Calculated properties

According to r²SCAN, tetragonal YScP [I4/mmm] has a ⟨q<sub>Bader</sub>⟩(Y) of 1.46 e and a ⟨q<sub>Bader</sub>⟩(P) of -2.27 e.
At the PBEsol level, Ru<sub>Fe</sub> in tetragonal FeIr<sub>2</sub>Pt [I-4m2] (1 of 8 replaced) shows a density of states within about 0.4 eV of the Fermi energy of 1.081 states/eV per atom, a spin polarisation near the Fermi level of -8.95 %, a total magnetic moment per cell of 20.93 Bohr magnetons and a largest on-site spin moment of 2.809 Bohr magnetons.
According to r²SCAN, monoclinic La<sub>2</sub>CdRhO<sub>6</sub> [P2<sub>1</sub>/c] has a La-site V<sub>zz</sub> of -13.2 ×10²¹ V/m², an asymmetry parameter η of the La EFG tensor of 0.42, a magnitude of the La quadrupole coupling constant of 65.7 MHz, a highest nuclear quadrupole resonance frequency of lanthanum of 13.8 MHz, a Cd-site V<sub>zz</sub> of -3.89 ×10²¹ V/m² and an asymmetry parameter η of the Cd EFG tensor of 0.38.
At the SevenNet-l3i5 (machine-learned potential) level, tetragonal ordered MgS<sub>0.2</sub>Se<sub>0.8</sub> [I4/mmm] shows a formation energy from the elements of -1.25 eV atom⁻¹.
According to r2SCAN with HSE06 band edges, AuGa<sub>2</sub> on top of SiGe(100) (remark: this method failed its lab check) has an n-type Schottky barrier of 0.80 eV and a p-type Schottky barrier of 0.23 eV.
According to r2SCAN+rVV10, non-crystalline silicon aluminum oxynitride (Al/(Si+Al) = 0.37, N/(N+O) = 0.45) (remark: a learned potential made the glass) has a density ρ of 2.846 g/cm3, a modulus of elasticity in tension of 149 GPa, a mean cation coordination number of 4.09, a mean nearest-neighbour bond distance of 1.751 angstrom and an energy of formation of -2.09 eV atom⁻¹.
At the r²SCAN level, tetragonal TiGeAs [P4/nmm] shows a R at λ = 450 nm of 56 %, a R at λ = 550 nm of 50 %, a R at λ = 633 nm of 48 % and a R at λ = 650 nm of 48 %.
According to r2SCAN with HSE06 band edges, Si vacancy in GeSi3 [P-4m2] (site 1c at 0.5 0.5 0.5, in the growth that favours it most) (remark: further charges may be stable) has a defect formation energy ΔH<sub>D</sub>,q (q = 0, E<sub>F</sub> = E<sub>V</sub>) of 3.82 eV, a defect formation energy ΔH<sub>D</sub>,q (q = -1, E<sub>F</sub> = E<sub>V</sub>) of 4.27 eV, a defect formation energy ΔH<sub>D</sub>,q (q = -2, E<sub>F</sub> = E<sub>V</sub>) of 5.23 eV and a defect formation energy ΔH<sub>D</sub>,q (q = -3, E<sub>F</sub> = E<sub>V</sub>) of 6.62 eV.
According to r²SCAN, tetragonal Pd<sub>4</sub>BiAs<sub>2</sub> [P4<sub>2</sub>/mnm] has a plasma frequency of 3.18 eV, a root-mean-square Fermi velocity of 4.57 ×10⁵ m/s, a product of electrical resistivity ρ and carrier mean free path λ of 23.5 ×10⁻¹⁶ Ω m², a lowest free-carrier plasma energy of 3.07 eV, an ω<sub>p</sub>,max of 3.37 eV and a figure of merit ρλ along the optimal transport axis of 20.9 ×10⁻¹⁶ Ω m².
According to r2SCAN+DMFT at 600 K with a fixed double counting, tetragonal Li<sub>2</sub>CoNi<sub>6</sub>Ga<sub>3</sub> [I4/mmm] (double counting: fixed, bands: r2scan, kelvin: 600) has a magnetic-ion character at the poorer band edge in DMFT, set to 0 if gapless or if a wide band determines the gap of 0.00 %.
According to r²SCAN, monoclinic Eu<sub>2</sub>O<sub>2</sub>Br [C2/m] has a Br-site V<sub>zz</sub> of 2.01 ×10²¹ V/m², an asymmetry parameter η of the Br EFG tensor of 0.36, a magnitude of the Br quadrupole coupling constant of 15.0 MHz and a highest nuclear quadrupole resonance frequency of bromine of 7.67 MHz.
At the r²SCAN level, Li5TlO4 [P42/nmc] shows an average atomic basin volume of lithium from Bader analysis of 2.9 Å³, an average atomic basin volume of thallium from Bader analysis of 19.7 Å³ and an average atomic basin volume of oxygen from Bader analysis of 17.0 Å³.
According to r²SCAN, SiO<sub>2</sub>(amorphous)/HfO<sub>2</sub>(largely crystalline) with a layer of 75% Nb–25% Ge mixed oxide (remark: a learned potential made the glass) has a threshold voltage shift ΔV<sub>th</sub> of -0.160 V, a thickness gain of 3.223 angstrom and a formation energy per cation from the crystalline oxide of 0.102 eV.
According to r²SCAN, orthorhombic Y<sub>3</sub>Pt<sub>4</sub>Zn<sub>4</sub> [Immm] has a DOS(E<sub>F</sub>) (with SOC) of 0.49 per eV per atom and a cohesive energy E<sub>c</sub> including the spin-orbit interaction of 4.47 eV atom⁻¹.
According to r2SCAN + spin-orbit coupling, electrons in Sr3Zn2P4 [C2/m] (remark: The undoped crystal's own electrons and holes change the coefficient by 10 μV/K or more up to 10²⁰ per cm³ at 300 K, up to 10²⁰ at 600 K and up to 10²⁰ at 900 K, and the second set's often at heavier doping and lower temperature too. Those values hang on the overlap, and on giving electrons and holes the same relaxation time. r2SCAN can close a real gap. HSE06 gives these bands a gap of 0.26 eV) has a thermopower at 600 K for a doping level of 1e+18 cm⁻³ of -4 uV/K, a thermopower at 600 K for a doping level of 1e+19 cm⁻³ of -9 uV/K, a thermopower at 600 K for a doping level of 1e+20 cm⁻³ of -47 uV/K and a thermopower at 600 K for a doping level of 1e+21 cm⁻³ of -31 uV/K.
At the MACE-MPA-0 (machine-learned potential) level, tetragonal NiPdAu<sub>2</sub>Sb<sub>8</sub> [I4/mmm] shows a lowest optical phonon frequency at Γ (imaginary shown as negative) of 33.68 cm^-1.
According to r²SCAN, orthorhombic VWPt2 [Cmmm] has a plasma frequency of 4.15 eV, a root-mean-square Fermi velocity of 4.33 ×10⁵ m/s, a product of electrical resistivity ρ and carrier mean free path λ of 14.2 ×10⁻¹⁶ Ω m², a lowest free-carrier plasma energy of 3.85 eV, an ω<sub>p</sub>,max of 4.41 eV and a figure of merit ρλ along the optimal transport axis of 13.7 ×10⁻¹⁶ Ω m².
At the r2SCAN+U level, orthorhombic NiPtO<sub>4</sub> [Cmmm] shows a 3d-projected local density of states at the Fermi level per eV per nickel atom of 0.068, a 5d-projected local density of states at the Fermi level per eV per platinum atom of 0.17 and a 2p-projected local density of states at the Fermi level per eV per oxygen atom of 0.10.
According to r²SCAN, triclinic PtSi<sub>3</sub>As<sub>2</sub> [P1] (remark: signs depend on the cell's orientation) has an e<sub>21</sub> of 0.08 C/m2, an e<sub>22</sub> of -0.49 C/m2, an e<sub>23</sub> of 0.10 C/m2, an e<sub>24</sub> of 0.13 C/m2, an e<sub>25</sub> of 0.02 C/m2 and an e<sub>26</sub> of 0.03 C/m2.
According to r²SCAN, orthorhombic Li<sub>2</sub>B<sub>2</sub>S<sub>5</sub> [Cmcm] has a CBM effective mass of 3.00 m_e.
According to r2SCAN+rVV10 shifted to the HSE06 gap, HgC10N2H8Br2 [Cmmm] has an absorption threshold for vertical transitions at α = 1 μm⁻¹ of 3.07 eV, a computed onset–gap separation (E<sub>onset</sub> − E<sub>gap</sub>) of 0.46 eV, an absorption threshold for vertical transitions at α = 10 μm⁻¹ of 4.39 eV, an optical absorption coefficient for vertical transitions at a wavelength of 589 nm of 0.00 per μm and a maximum theoretical PV efficiency for a 0.5-micrometer-thick absorber (direct absorption only) of 2.9 %.
At the HSE06 level, SiH2ClF [Cmc21] shows a computed smallest direct band-gap energy E<sub>g</sub>,dir of 7.06 eV and a computed E<sub>gap</sub> with SO coupling of 6.71 eV.
At the r²SCAN level, fersmite (CaNb<sub>2</sub>O<sub>6</sub>) shows a depth of the electron polaron state below the conduction band minimum of 1.49 eV, an electron self-trapping energy of 0.59 eV and a small electron polaron binding energy on a metal or metalloid site of 0.59 eV.
According to r²SCAN, nisbite (NiSb<sub>2</sub>) has a shear elastic modulus of 48.8 GPa, a modulus of elasticity in tension of 125 GPa, a Poisson ratio of 0.28, a density ρ of 7.92 g/cm3, a modulus of hydrostatic compression of 95.9 GPa and an elastic anisotropy (universal index) of 0.96. Experimentally, NiSb2 (Pnnm) has a density of 7.984 g/cm³ (marcasite, 298 K).